DFT results

Rb₃NO₂Br₂ (P1), gap: HSE06, wavelength: 589, thickness: 500
functional: r²SCAN+rVV10 with independent particles and HSE06's gap, at long wavelengths
long-wave refractive index by independent particles: 1.54
long-wave birefringence by independent particles: 0.097